formula & symmetry & functional & γ [mJ/(mol K²)] & observed \\
\hline
TiHfSi & No. 189 & PBEsol+DMFT & 3.582 & - \\
Cu$_2$Ni$_3$La & No. 191 & PBEsol+DMFT & 12.096 & Sommerfeld coefficient = 16.14 mJ/(mol K²) (Haucke compound, polycrystal, low-temperature calorimetry) \\